Simulation summary

Task: estimate the WC result for tetragonal ordered Rb₀.₅K₀.₅N₃ (space group I422).
Answer: cell volume V (16 atoms) 279.9 Å³